BaCdPF (P4/nmm) by DFT-PBEsol → volume of the unit cell 174.0 Å³, number of atoms in the cell 8